compound  symmetry  case  theory  direction-averaged hole mass from HSE06 [m_0]
Ag3HgVO4  #160  -  HSE06 with spin-orbit coupling where it matters, averaged at 300 K, over all directions  2.17
K7Mg7H8F13  P-4m2  carriers: holes  HSE06 with spin-orbit coupling where it matters, averaged at 300 K, over all directions  1.22
TlAlF4  #123  -  HSE06 with spin-orbit coupling where it matters, averaged at 300 K, over all directions  1.53